{"formula": "CsRbN₃I", "sg": "No. 90", "xc": "r²SCAN", "volume of the unit cell [Å³]": 344.9, "number of atoms in the cell": 12}
{"formula": "MnFeCo₃Ni₃", "sg": "No. 99", "xc": "GGA-PBE", "volume of the unit cell [Å³]": 90.14, "number of atoms in the cell": 8}